Computed values

Within r²SCAN, Ir1 Nb2 V1 [P4₂/mmc, #131] is found to have an interband ε2 (0.5 eV) of 89, an interband ε2 (0.75 eV) of 84, an interband ε2 (1 eV) of 61, an interband ε2 (1.25 eV) of 52, an interband ε2 (1.5 eV) of 46 and an interband ε2 (2 eV) of 37.

Within r²SCAN, BaGeTeO6 [P312] (remark: signs depend on the cell's orientation) is found to have an electrons' part of the Pockels coefficient (r22) of 0.42 pm/V and an electrons' part of the Pockels coefficient (r41) of 0.00 pm/V.